Calculated properties

Formula  Symmetry  Theory  Result
Ti6FePd  C2/m  r2SCAN meta-GGA  unit cell volume 249.0 Å³; number of formula units Z 2; volume per atom 15.56 Å³
Ba4Cd3O4S3  P63mc  r2SCAN meta-GGA  unit cell volume 678.4 Å³; number of atoms in the cell 28
TaVS5  I4mm  DFT (PBE)  unit cell volume 448.1 Å³; number of atoms in the cell 14
Li3Al2  R-3m  DFT (PBEsol)  unit cell volume (hexagonal axes, 15 atoms) 238.1 Å³